Simulation summary

| compound | symmetry | functional | remark | result |
|---|---|---|---|---|
| a-Ta-Ti-Pb-O (cation ratio Ta:Ti:Pb = 46:31:23) | - | r²SCAN+rVV10 | a learned potential made the glass | lattice vibrational entropy at 300 K 2.67 k_B per atom; zero-point energy per atom 67.2 meV per atom |
| SrYNi2As2 | P-3m1 | r²SCAN | - | E above hull 9 meV per atom; cohesive energy (E_coh) 4.53 eV atom⁻¹; total DOS at the Fermi energy 0.28 per eV per atom; bare Sommerfeld coefficient 3.96 mJ/(mol K²); volumetric mass density 6.21 g/cm³ |